Computed values

Y2ZrN3 (space group P-3m1, No. 164) was studied in DFT (r2SCAN), where its T_c (μ* = 0.10) equals 2.0 K and its T_c (μ* = 0.16) equals 0.34 K.
Cu3Au3Ta2Te8 (space group R3m, No. 160) was studied in hybrid DFT (HSE06), where its enthalpy of formation equals -0.36 eV/atom.
Within DFT (r2SCAN), antiperovskite Co3PdN is found to have an unscreened Drude plasma frequency ħω_p of 2.88 eV, a solar absorptance of an opaque sample of 45 %, a visible transmittance T_vis at a film thickness of 10 nm of 19 % and a ⟨ε_2^inter⟩ (800–2500 nm) of 28.
Within DFT (r2SCAN), Ca5Cu2 (space group C2/c) is found to have a Drude plasma energy ħΩ_p of 3.06 eV, a Fermi velocity v_F (rms) of 3.72 ×10⁵ m/s, a product of resistivity and mean free path of 20.8 ×10⁻¹⁶ Ω m², an ω_p,min of 2.97 eV, a maximum plasma frequency of 3.20 eV and a best-axis ρλ of 19.1 ×10⁻¹⁶ Ω m².
Within DFT (r2SCAN), LaCrSi2 (space group Cmcm) (remark: not the ground state) is found to have a DOS within ~0.2 eV of E_F of 0.389 states/eV per atom, a spin polarisation in the vicinity of the Fermi level of -35.11 % and a maximum local spin moment of 2.955 μB.
Mg14FeSn (space group P-6m2, No. 187) was studied in DFT (r2SCAN), where its hull distance equals 97 meV atom⁻¹, its energy of cohesion equals 1.94 eV/atom, its crystal density equals 2.48 g/cm^3 and its formation energy with SOC equals 0.049 eV/atom.
Within r²SCAN with spin–orbit coupling, C14H12O2 (space group P-1, No. 2) is found to have a spin splitting ΔE_VB of 0.00 meV, a valence-band spin-splitting constant of 0.00 eV Å, a spin splitting Δ_CB of 0.00 meV and a conduction-band spin-splitting coefficient α of 0.00 eV Å.
Ti3CuAl2N (space group Fd-3m, No. 227) was studied in DFT (r2SCAN), where its electric field gradient V_zz at Ti equals -4.41 ×10²¹ V/m², its Ti-site field-gradient asymmetry parameter equals 0.12, its size of the Ti NMR quadrupolar coupling C_Q equals 26.3 MHz, its highest NQR transition frequency for Ti equals 5.64 MHz, its electric field gradient V_zz at Cu equals 0.74 ×10²¹ V/m² and its Cu-site field-gradient asymmetry parameter equals 0.00.
InAl2CrSe6 (space group C2/c) was studied in DFT (r2SCAN), where its enthalpy of formation equals -0.83 eV/atom.
Within hybrid DFT (HSE06), Pb2Mn2S3Te (space group Pm) is found to have an enthalpy of formation of -0.73 eV/atom.
Interstitial O in Bi2MgO6 (space group P42/mnm) was studied in hybrid DFT (HSE06) (remark: further charges may be stable), where its (2+/+) CTL above the VBM equals 0.86 eV and its (2+/+) CTL below the CBM equals 0.18 eV.
BaGa2O4 (space group P63, No. 173) was studied in DFT (r2SCAN), where its occupation n_5p per Ba atom equals 5.9, its band center ε_5p − E_VBM of occupied Ba states equals -10.11 eV, its occupation n_4s per Ga atom equals 0.5, its band center ε_4s − E_VBM of occupied Ga states equals -5.02 eV, its occupation n_4p per Ga atom equals 0.8 and its band center ε_4p − E_VBM of occupied Ga states equals -2.85 eV.
Within r²SCAN+rVV10, the P63mc GaN (11-20)/P-4m2 Si3Ge (112) [diamond structure (110)] interface is found to have a work per unit area to separate the interface into two free surfaces of 2.41 J/m², a d_min (film–substrate) of 1.78 Å and an interfacial dipole of -0.494 eV.
Within r²SCAN-L, V3Cr3Sn2 (space group R32, No. 155) (1 + 1 superlattice) (remark: doubtful: it includes the strain energy of another functional's geometry) is found to have an enthalpy of formation of 0.09 eV/atom.
Within DFT (r2SCAN), the (001) surface of LaRu2Si2 (space group I4/mmm) (ending in half a plane of La over Si) is found to have a displacement of surface lanthanum atoms away from the middle of the slab of -0.38 Å.
LaFe4Ge6 (space group I-42m, No. 121) was studied in DFT (r2SCAN), where its Fermi-level density of states equals 0.11 per eV per atom.
hexagonal Laves phase LaOs2 was studied in DFT (PBE), where its enthalpy of formation equals -0.05 eV/atom.
Within PET-OMat-S (machine-learned potential), Co3Ag6Sn2Bi (space group P3m1, No. 156) is found to have a lowest q = 0 optical phonon frequency ν_opt (minus sign if imaginary) of 28.73 1/cm.
Within DFT (r2SCAN), CaRh4In8 (space group I4/mmm, No. 139) is found to have an elastic constant C11 of 188 GPa, an elastic constant C12 of 81.0 GPa, an elastic constant C13 of 65.3 GPa, an elastic constant C33 of 184 GPa, an elastic constant C44 of 40.5 GPa and an elastic constant C66 of 38.7 GPa.
Within r²SCAN+U+rVV10 shifted to the HSE06 gap, KLi2VCl6 (space group R-3, No. 148) is found to have an ordinary index n_o at 589 nm (E ⊥ c) of 1.72 and a refractive index n in the crystallographic c direction at λ = 589 nm of 1.70.
Within MACE-MPA-0 (machine-learned potential), Zn4Si3GeO12 (space group Cm, No. 8) is found to have a volume per atom of 14.5 Å³/atom.
Within DFT (r2SCAN), V4InC2As (space group P-6m2, No. 187) is found to have a bulk modulus of elasticity of 159 GPa.
Ni3PtN (space group Pm-3m, No. 221) was studied in DFT (r2SCAN), where its lightness in the CIE L*a*b* color space equals 76, its redness (a*) equals 3, its CIE b* equals 7 and its C* (CIELAB color) equals 8.
Within DFT (r2SCAN), Li4TaNb3O12 (space group R3, No. 146) is found to have an elastic constant C11 of 214 GPa, an elastic constant C12 of 61.5 GPa, an elastic constant C13 of 72.8 GPa, an elastic constant C33 of 252 GPa, an elastic constant C44 of 65.9 GPa and an elastic constant C14 of -8.4 GPa.
Within DD-RSH-CAM, an oxygen monovacancy in Ca2SnO4 (space group Pbam, No. 55) (site 4g at 0.23 0.05 0) (remark: further charges may be stable) is found to have a free-to-bound emission linewidth at 300 K (hole capture in charge state +1) of 0.67 eV.
The O 1s core level of AgTa(PO4)2 (space group C2/m, No. 12) was studied in hybrid DFT (HSE06), where its binding energy relative to the valence band maximum equals 529.03 eV.
Within DFT (r2SCAN), Ta5MnFe4 (space group P4/mmm) is found to have an imaginary part of the dielectric constant due to interband transitions at 0.5 eV of 47, an imaginary part of the dielectric constant due to interband transitions at 0.75 eV of 25, an imaginary part of the dielectric constant due to interband transitions at 1 eV of 23, an imaginary part of the dielectric constant due to interband transitions at 1.25 eV of 28, an imaginary part of the dielectric constant due to interband transitions at 1.5 eV of 27 and an imaginary part of the dielectric constant due to interband transitions at 2 eV of 28.
Within r²SCAN+rVV10, LaAuS2 (space group C2/m, No. 12) is found to have an electron density-of-states effective mass of 0.64 m0, a N_c at 300 K of 1.3e+19 cm^-3, a CB1–CB2 separation of 1.44 eV, a m_h* of 1.1 m0, a hole DOS mass m_dh of 2.0 m0 and a VB effective density of states at 300 K of 7.2e+19 cm^-3.
Mg3GeTe4 (space group I-42m, No. 121) was studied in r²SCAN+rVV10, where its computed electronic band gap equals 1.21 eV.
Within DFT (r2SCAN), Ti5GaSb2 (space group I4/mcm, No. 140) is found to have a shear modulus μ of 73.3 GPa, a tensile modulus of 185 GPa, a Poisson coefficient of 0.26, a crystal density of 6.51 g/cm^3, a bulk modulus of elasticity of 127 GPa and a universal elastic anisotropy index of 0.14.
Within r²SCAN+rVV10, KTlSiSeS2 (space group C2/m) is found to have a hole effective mass along the b axis of 0.29 m0, a hole mass 5° off the bc-plane normal of 6.5 m0 and a hole effective mass at 5° from the c axis of 12 m0.
hexagonal ReB2 (space group P63/mmc) was studied in Meep, on r²SCAN, where its wire-grid PER at 365 nm equals 27.4 dB and its transmission of the wire grid at 365 nm equals 66 %.